formula; space group; theory; result
SnMgO2; P3m1; LDA; "unit-cell volume (12 atoms) 172.2 Å³; volume per atom 14.35 Å³"
CoFe; R-3m; r²SCAN; conventional cell volume (hexagonal axes, 6 atoms) 68.56 Å³
chalcopyrite-type zinc silicon phosphide; -; PBEsol; "unit-cell volume 298.8 Å³; number of atoms in the cell 16"
cubic double perovskite barium magnesium tungstate; -; PBE+U; "unit-cell volume (40 atoms) 547.2 Å³; volume per atom 13.68 Å³"
Ti3ZrO8; Cm; GFN1-xTB (tight binding); "unit cell volume 272.7 Å³; number of atoms in the cell 24"
In3Nb3Ta12N7; P-31m; r²SCAN; cell volume V (50 atoms) 730.0 Å³
fcc calcium; -; r²SCAN; unit cell volume (4 atoms) 173.5 Å³
AlB3N4; P-6m2; r2SCAN+rVV10; "cell volume 84.94 Å³; number of atoms in the cell 8"
K2Ge2Cr2O7; P1; PBE+U; "unit cell volume 227.6 Å³; number of atoms in the cell 13"
ZrAsTe; Immm; HSE06; "unit cell volume 282.6 Å³; number of formula units Z 4; volume per atom 23.55 Å³"
ZnRhV; P4/nmm; r²SCAN; "unit-cell volume 80.29 Å³; number of atoms in the cell 6"
Bi4O4TeSe; Cmmm; PBEsol; "conventional cell volume 381.9 Å³; number of atoms in the cell 20"